First-principles data

When Ba5InSe6 (C2/m) is calculated with r2SCAN+rVV10, the electric field gradient (EFG) Vzz at indium nuclei is -0.045 ×10²¹ V/m², the In quadrupolar asymmetry parameter ηQ is 0.10, the In quadrupolar coupling constant CQ (absolute value) is 0.841 MHz and the highest In NQR frequency is 0.140 MHz.
When GdCr2Si2 (I4/mmm) is calculated with DFT (r2SCAN), the electric field gradient (EFG) Vzz at gadolinium nuclei is -3.97 ×10²¹ V/m², the Gd quadrupolar asymmetry parameter ηQ is 0.00, the Gd quadrupolar coupling constant CQ (absolute value) is 122 MHz, the highest Gd NQR frequency is 60.9 MHz, the electric field gradient (EFG) Vzz at chromium nuclei is 1.99 ×10²¹ V/m² and the Cr quadrupolar asymmetry parameter ηQ is 0.00.
We ran r2SCAN+rVV10 on C14H12Br2CoO6 (C2/c) and found that its electric field gradient (EFG) Vzz at cobalt nuclei is -11.5 ×10²¹ V/m², its Co quadrupolar asymmetry parameter ηQ is 0.81, its Co quadrupolar coupling constant CQ (absolute value) is 117 MHz, its highest Co NQR frequency is 23.3 MHz, its electric field gradient (EFG) Vzz at bromine nuclei is 74.6 ×10²¹ V/m² and its Br quadrupolar asymmetry parameter ηQ is 0.04.
When monoclinic RbHgPdCl₅ (C2/c) is calculated with r2SCAN+rVV10, the electric field gradient (EFG) Vzz at rubidium nuclei is -2.27 ×10²¹ V/m², the Rb quadrupolar asymmetry parameter ηQ is 0.17, the Rb quadrupolar coupling constant CQ (absolute value) is 7.34 MHz and the highest Rb NQR frequency is 3.69 MHz.
When tetragonal Sr₂NiRhO₆ (I4/m) is calculated with r2SCAN+U, the electric field gradient (EFG) Vzz at strontium nuclei is -4.34 ×10²¹ V/m², the Sr quadrupolar asymmetry parameter ηQ is 0.01, the Sr quadrupolar coupling constant CQ (absolute value) is 32.0 MHz, the highest Sr NQR frequency is 5.33 MHz, the electric field gradient (EFG) Vzz at nickel nuclei is 1.56 ×10²¹ V/m² and the Ni quadrupolar asymmetry parameter ηQ is 0.09.
We ran DFT (r2SCAN) on MgTiIrPt (I-4m2) and found that its electric field gradient (EFG) Vzz at magnesium nuclei is -0.11 ×10²¹ V/m², its Mg quadrupolar asymmetry parameter ηQ is 0.00, its Mg quadrupolar coupling constant CQ (absolute value) is 0.515 MHz, its highest Mg NQR frequency is 0.154 MHz, its electric field gradient (EFG) Vzz at titanium nuclei is -0.59 ×10²¹ V/m² and its Ti quadrupolar asymmetry parameter ηQ is 0.00.
When hexagonal BaSn₃O₄ (P-62c) is calculated with DFT (r2SCAN), the electric field gradient (EFG) Vzz at barium nuclei is -3.77 ×10²¹ V/m², the Ba quadrupolar asymmetry parameter ηQ is 0.00, the Ba quadrupolar coupling constant CQ (absolute value) is 21.5 MHz, the highest Ba NQR frequency is 10.8 MHz, the electric field gradient (EFG) Vzz at tin nuclei is -27.0 ×10²¹ V/m² and the Sn quadrupolar asymmetry parameter ηQ is 0.47.
We ran DFT (r2SCAN) on Sc3CuIn2 (P4/mmm) and found that its electric field gradient (EFG) Vzz at copper nuclei is 2.41 ×10²¹ V/m², its Cu quadrupolar asymmetry parameter ηQ is 0.00, its Cu quadrupolar coupling constant CQ (absolute value) is 12.8 MHz, its highest Cu NQR frequency is 6.41 MHz, its electric field gradient (EFG) Vzz at indium nuclei is -9.34 ×10²¹ V/m² and its In quadrupolar asymmetry parameter ηQ is 0.00.
When CaLa2MgNi (P4/mmm) is calculated with DFT (r2SCAN), the electric field gradient (EFG) Vzz at nickel nuclei is -12.4 ×10²¹ V/m², the Ni quadrupolar asymmetry parameter ηQ is 0.00, the Ni quadrupolar coupling constant CQ (absolute value) is 48.6 MHz and the highest Ni NQR frequency is 24.3 MHz.
When tetragonal WRh₆Sn (P4/mmm) is calculated with DFT (r2SCAN), the electric field gradient (EFG) Vzz at tungsten nuclei is 1.11 ×10²¹ V/m², the W quadrupolar asymmetry parameter ηQ is 0.00, the electric field gradient (EFG) Vzz at tin nuclei is 3.99 ×10²¹ V/m² and the Sn quadrupolar asymmetry parameter ηQ is 0.00.
When trigonal Ag₅Pb₂O₆ (P-31m) is calculated with DFT (r2SCAN), the electric field gradient (EFG) Vzz at lead nuclei is 4.79 ×10²¹ V/m², the Pb quadrupolar asymmetry parameter ηQ is 0.00, the electric field gradient (EFG) Vzz at oxygen nuclei is -5.05 ×10²¹ V/m², the O quadrupolar asymmetry parameter ηQ is 0.03, the O quadrupolar coupling constant CQ (absolute value) is 3.13 MHz and the highest O NQR frequency is 0.938 MHz.
We ran r2SCAN+U on monoclinic Rb₂PbCoF₆ (C2/m) and found that its electric field gradient (EFG) Vzz at rubidium nuclei is -0.82 ×10²¹ V/m², its Rb quadrupolar asymmetry parameter ηQ is 0.94, its Rb quadrupolar coupling constant CQ (absolute value) is 2.63 MHz, its highest Rb NQR frequency is 1.50 MHz, its electric field gradient (EFG) Vzz at lead nuclei is -2.33 ×10²¹ V/m² and its Pb quadrupolar asymmetry parameter ηQ is 0.78.
When monoclinic PtC₁₀N₂H₁₀Cl₄ (C2/m) is calculated with r2SCAN+rVV10, the electric field gradient (EFG) Vzz at nitrogen nuclei is 1.71 ×10²¹ V/m², the N quadrupolar asymmetry parameter ηQ is 0.16, the N quadrupolar coupling constant CQ (absolute value) is 0.844 MHz, the highest N NQR frequency is 0.667 MHz, the electric field gradient (EFG) Vzz at chlorine nuclei is 18.7 ×10²¹ V/m² and the Cl quadrupolar asymmetry parameter ηQ is 0.05.
We ran DFT (r2SCAN) on orthorhombic YSc₂ (Cmcm) and found that its electric field gradient (EFG) Vzz at yttrium nuclei is 1.20 ×10²¹ V/m² and its Y quadrupolar asymmetry parameter ηQ is 0.68.
We ran DFT (r2SCAN) on Ti2Ni2GaBi (I-42d) and found that its electric field gradient (EFG) Vzz at titanium nuclei is 1.80 ×10²¹ V/m², its Ti quadrupolar asymmetry parameter ηQ is 0.86, its Ti quadrupolar coupling constant CQ (absolute value) is 10.8 MHz, its highest Ti NQR frequency is 2.13 MHz, its electric field gradient (EFG) Vzz at nickel nuclei is 4.25 ×10²¹ V/m² and its Ni quadrupolar asymmetry parameter ηQ is 0.96.
When orthorhombic SrCu₂Zn₃ (Cmcm) is calculated with DFT (r2SCAN), the electric field gradient (EFG) Vzz at strontium nuclei is -4.23 ×10²¹ V/m², the Sr quadrupolar asymmetry parameter ηQ is 0.33, the Sr quadrupolar coupling constant CQ (absolute value) is 31.2 MHz, the highest Sr NQR frequency is 5.15 MHz, the electric field gradient (EFG) Vzz at copper nuclei is -2.76 ×10²¹ V/m² and the Cu quadrupolar asymmetry parameter ηQ is 0.49.
When monoclinic Cs₅RbH₆ (C2/m) is calculated with r2SCAN+rVV10, the electric field gradient (EFG) Vzz at rubidium nuclei is -0.24 ×10²¹ V/m², the Rb quadrupolar asymmetry parameter ηQ is 0.48, the Rb quadrupolar coupling constant CQ (absolute value) is 0.767 MHz and the highest Rb NQR frequency is 0.398 MHz.
When orthorhombic CoIn₂TeO₈ (Cmmm) is calculated with r2SCAN+U, the electric field gradient (EFG) Vzz at cobalt nuclei is 11.5 ×10²¹ V/m², the Co quadrupolar asymmetry parameter ηQ is 0.65, the Co quadrupolar coupling constant CQ (absolute value) is 116 MHz, the highest Co NQR frequency is 23.8 MHz, the electric field gradient (EFG) Vzz at indium nuclei is 3.12 ×10²¹ V/m² and the In quadrupolar asymmetry parameter ηQ is 0.38.
When orthorhombic Ca₃NiSn₄ (Pmmn) is calculated with DFT (r2SCAN), the electric field gradient (EFG) Vzz at nickel nuclei is 0.76 ×10²¹ V/m², the Ni quadrupolar asymmetry parameter ηQ is 0.81, the Ni quadrupolar coupling constant CQ (absolute value) is 2.97 MHz and the highest Ni NQR frequency is 1.64 MHz.
When orthorhombic Ba(NH₃)₂(BH₄)₂ (Pnc2) is calculated with r2SCAN+rVV10, the electric field gradient (EFG) Vzz at barium nuclei is 10.8 ×10²¹ V/m², the Ba quadrupolar asymmetry parameter ηQ is 0.69, the Ba quadrupolar coupling constant CQ (absolute value) is 61.7 MHz, the highest Ba NQR frequency is 33.2 MHz, the electric field gradient (EFG) Vzz at boron nuclei is -0.192 ×10²¹ V/m² and the B quadrupolar asymmetry parameter ηQ is 0.98.
We ran DFT (r2SCAN) on hexagonal Zr₂PdAs₂ (P6₃/mmc) and found that its electric field gradient (EFG) Vzz at zirconium nuclei is -1.13 ×10²¹ V/m², its Zr quadrupolar asymmetry parameter ηQ is 0.00, its Zr quadrupolar coupling constant CQ (absolute value) is 4.82 MHz and its highest Zr NQR frequency is 1.45 MHz.
When tetragonal Y₂CrZnC (P4/mmm) is calculated with DFT (r2SCAN), the electric field gradient (EFG) Vzz at yttrium nuclei is -14.2 ×10²¹ V/m², the Y quadrupolar asymmetry parameter ηQ is 0.32, the electric field gradient (EFG) Vzz at chromium nuclei is -15.7 ×10²¹ V/m², the Cr quadrupolar asymmetry parameter ηQ is 0.00, the Cr quadrupolar coupling constant CQ (absolute value) is 56.9 MHz and the highest Cr NQR frequency is 28.4 MHz.
When triclinic C₂₄H₁₀Br₂F₈N₄ (P-1) is calculated with r2SCAN+rVV10, the electric field gradient (EFG) Vzz at bromine nuclei is 88.1 ×10²¹ V/m², the Br quadrupolar asymmetry parameter ηQ is 0.13, the Br quadrupolar coupling constant CQ (absolute value) is 657 MHz and the highest Br NQR frequency is 330 MHz.
We ran r2SCAN+rVV10 on monoclinic C₈H₁₈N₂NiP₂S₂ (P2₁/c) and found that its electric field gradient (EFG) Vzz at nitrogen nuclei is -0.78 ×10²¹ V/m², its N quadrupolar asymmetry parameter ηQ is 0.32, its N quadrupolar coupling constant CQ (absolute value) is 0.386 MHz, its highest N NQR frequency is 0.320 MHz, its electric field gradient (EFG) Vzz at nickel nuclei is -12.7 ×10²¹ V/m² and its Ni quadrupolar asymmetry parameter ηQ is 0.30.
We ran DFT (r2SCAN) on monoclinic SrBePaN₃ (P2₁/m) and found that its electric field gradient (EFG) Vzz at strontium nuclei is -5.75 ×10²¹ V/m², its Sr quadrupolar asymmetry parameter ηQ is 0.09, its Sr quadrupolar coupling constant CQ (absolute value) is 42.4 MHz, its highest Sr NQR frequency is 7.06 MHz, its electric field gradient (EFG) Vzz at beryllium nuclei is -0.69 ×10²¹ V/m² and its Be quadrupolar asymmetry parameter ηQ is 0.05.
We ran r2SCAN+U on orthorhombic FeSb(P₂O₇)₂ (Pna2₁) and found that its electric field gradient (EFG) Vzz at iron nuclei is -2.96 ×10²¹ V/m², its Fe quadrupolar asymmetry parameter ηQ is 0.89, its electric field gradient (EFG) Vzz at antimony nuclei is 3.35 ×10²¹ V/m², its Sb quadrupolar asymmetry parameter ηQ is 0.30, its Sb quadrupolar coupling constant CQ (absolute value) is 44.0 MHz and its highest Sb NQR frequency is 13.0 MHz.
When monoclinic Pd₃BiSb (C2/m) is calculated with DFT (r2SCAN), the electric field gradient (EFG) Vzz at bismuth nuclei is -21.7 ×10²¹ V/m², the Bi quadrupolar asymmetry parameter ηQ is 0.77, the Bi quadrupolar coupling constant CQ (absolute value) is 221 MHz, the highest Bi NQR frequency is 35.0 MHz, the electric field gradient (EFG) Vzz at antimony nuclei is -19.1 ×10²¹ V/m² and the Sb quadrupolar asymmetry parameter ηQ is 0.05.
When BaNiZn11 (C2/m) is calculated with DFT (r2SCAN), the electric field gradient (EFG) Vzz at barium nuclei is 8.17 ×10²¹ V/m², the Ba quadrupolar asymmetry parameter ηQ is 0.39, the Ba quadrupolar coupling constant CQ (absolute value) is 46.6 MHz, the highest Ba NQR frequency is 23.9 MHz, the electric field gradient (EFG) Vzz at nickel nuclei is -1.65 ×10²¹ V/m² and the Ni quadrupolar asymmetry parameter ηQ is 0.00.
When rhombohedral K₂GePoO₆ (R3) is calculated with DFT (r2SCAN), the electric field gradient (EFG) Vzz at germanium nuclei is -0.049 ×10²¹ V/m², the Ge quadrupolar asymmetry parameter ηQ is 0.00, the Ge quadrupolar coupling constant CQ (absolute value) is 0.230 MHz, the highest Ge NQR frequency is 0.038 MHz, the electric field gradient (EFG) Vzz at polonium nuclei is 5.71 ×10²¹ V/m² and the Po quadrupolar asymmetry parameter ηQ is 0.00.
We ran DFT (r2SCAN) on MgIrPtB (Amm2) and found that its electric field gradient (EFG) Vzz at magnesium nuclei is -0.86 ×10²¹ V/m², its Mg quadrupolar asymmetry parameter ηQ is 0.51, its Mg quadrupolar coupling constant CQ (absolute value) is 4.16 MHz, its highest Mg NQR frequency is 1.19 MHz and its B quadrupolar asymmetry parameter ηQ is 0.28.
When tetragonal La₂Ir₃PtSi₄ (P-4m2) is calculated with DFT (r2SCAN), the electric field gradient (EFG) Vzz at lanthanum nuclei is 7.21 ×10²¹ V/m², the La quadrupolar asymmetry parameter ηQ is 0.17, the La quadrupolar coupling constant CQ (absolute value) is 35.9 MHz and the highest La NQR frequency is 7.67 MHz.
When monoclinic C₅H₆MnN₂O₆ (P2₁/c) is calculated with r2SCAN+U+rVV10, the electric field gradient (EFG) Vzz at manganese nuclei is 3.52 ×10²¹ V/m², the Mn quadrupolar asymmetry parameter ηQ is 0.47, the Mn quadrupolar coupling constant CQ (absolute value) is 28.0 MHz and the highest Mn NQR frequency is 8.09 MHz.